First-principles data

With DFT-r2SCAN, we obtain for hexagonal La5Sn3Cl (P63/mcm) a total spin magnetization with SOC of 1.98 μB per formula unit. With DFT-r2SCAN, we obtain for cubic La4Os6O19 (I23) a total spin magnetization with SOC of 1.90 μB per formula unit.